compound, source, unit cell volume
"NaPrO2 (α-LiFeO2 type, I41/amd, 16 atoms per cell)", experimental, "248.5 Å³, or 15.53 Å³ per atom"